DFT results

With DFT-HSE06, we obtain for CaMg₂Ag₃ (space group P4/mmm) a volume of the unit cell of 125.4 Å³, a number of formula units Z of 1 and a volume per atom of 20.90 Å³.
Calculations on HfZr₃Ga₄Sb₄ (space group I4mm) with DFT-r2SCAN yield a volume of the unit cell of 520.8 Å³, a number of formula units Z of 2 and a volume per atom of 21.70 Å³.